When hexagonal MoGe (No. 187) is calculated with r2SCAN, the conventional cell volume is 31.64 Å³ and the number of atoms in the cell is 2.
We ran PBE on orthorhombic Pb2SSe (No. 59) and found that its unit-cell volume is 228.6 Å³ and its number of formula units Z is 2.
We ran r2SCAN on cubic Hf7Pt8AlGe8 (No. 216) and found that its cell volume V is 1832 Å³, its number of atoms in the cell is 96 and its volume per atom is 19.08 Å³.
When tetragonal Cs2GaH4F (No. 123) is calculated with vdW-DF, the unit cell volume is 174.2 Å³, the number of atoms in the cell is 8 and the volume per atom is 21.77 Å³.
We ran HSE06 on tetragonal AgHg2BTe4 (No. 82) and found that its cell volume is 472.1 Å³ and its number of atoms in the cell is 16.
We ran r2SCAN on YPaRh2 (Fm-3m) and found that its volume of the unit cell (16 atoms) is 323.4 Å³.
We ran EAM (force field) on orthorhombic Pd3Ni5 (No. 65) and found that its unit-cell volume (16 atoms) is 201.6 Å³.
When hexagonal TiCo6Sn6 (No. 191) is calculated with PBEsol, the unit cell volume (13 atoms) is 198.8 Å³ and the volume per atom is 15.29 Å³.